Calculated properties

Sc3Mg2 in Cmcm / r2SCAN+rVV10 / density: 2.60 g/cm³ / cohesive energy: 3.28 eV/atom / states at Fermi level: 1.028 per eV per atom
LiFeWO₄Cl in P2₁/m / r2SCAN+U shifted to the HSE06 gap / onset of direct absorption at 1 per μm: 3.65 eV / theoretical onset above band gap: 0.20 eV / onset of direct absorption at 10 per μm: 4.94 eV / direct absorption at 589 nm: 0.00 per μm / efficiency of an ideal solar cell 0.5 μm thick by direct absorption: 0.6 %
ordered AgTaSe₂.₅S₀.₅ in Cm, +2% [010] uniaxial strain / GGA-PBEsol / density of states within about 0.2 eV of the Fermi level: 0.059 states/eV per atom / energy relative to the unstrained cell: 2.566 meV/atom / uniaxial stress, positive in tension: 2.292 GPa
CrHfN in P4/nmm / HSE / theoretical band gap: 0.00 eV
Ba₂SrS₃ in Immm / r2SCAN+rVV10 / electron density of states mass: 0.88 m_e / effective density of conduction states at 300 K: 2.1e+19 per cm³ / distance to the next conduction band: 0.63 eV / hole mass: 0.92 m_e / hole density of states mass: 2.3 m_e / effective density of valence states at 300 K: 8.9e+19 per cm³
Sc₃RhGa₃Sn₂ in P6̄2m / r²SCAN / electrons per atom (filled shells, Sc 3d): 1.9 / band centre from the Fermi level (filled shells, Sc 3d): -2.20 eV / electrons per atom (filled shells, Rh 4d): 8.3 / band centre from the Fermi level (filled shells, Rh 4d): -3.19 eV / electrons per atom (filled shells, Ga 4s): 1.1 / band centre from the Fermi level (filled shells, Ga 4s): -7.24 eV
SrSbO2Br in Cmcm / r2SCAN shifted to the HSE06 gap / onset of direct absorption at 1 per μm: 4.69 eV / theoretical onset above band gap: 0.74 eV / onset of direct absorption at 10 per μm: 5.14 eV / direct absorption at 589 nm: 0.00 per μm / efficiency of an ideal solar cell 0.5 μm thick by direct absorption: 0.0 %
Ca₂MgIn₅ in I4/mmm / r²SCAN / states at the Fermi level: 0.40 per eV per atom